Fe6Si [R-3m], P = 7.5 GPa
functional: PBEsol
relative volume change: -3.023 %

PdCu [R-3m], at 3 GPa
functional: r2SCAN
relative volume change: -1.652 %

BaIn2Ga2 [I4/mmm], at 6 GPa
functional: r2SCAN
relative volume change: -9.485 %

Pb2TiO4 [I4/mmm], P = 3 GPa
functional: HSE06
relative volume change: -2.051 %

RhIn3 [P42/mnm], at 8 GPa
functional: r2SCAN
relative volume change: -7.321 %

γ-InSe [R3m], at 4.5 GPa
functional: r2SCAN+D3(BJ)
relative volume change: -10.72 %

ordered AlSb0.5P0.5 [I-42d], P = 2 GPa
functional: HSE06
relative volume change: -2.940 %

KLuO2 [P6_3/mmc], P = 20 GPa
functional: HSE06
relative volume change: -14.41 %

calcite-type cadmium carbonate, P = 3 GPa
functional: r2SCAN
relative volume change: -2.789 %

ZrMn2O6 [P-31m], at 2.5 GPa
functional: HSE06
remark: not the ground state
relative volume change: -1.025 %

HfNi2Si2 [I4/mmm], at 15 GPa
functional: r2SCAN
relative volume change: -6.625 %

ordered Mg0.5Zn0.5O [R3m], P = 6 GPa
functional: r2SCAN
relative volume change: -3.895 %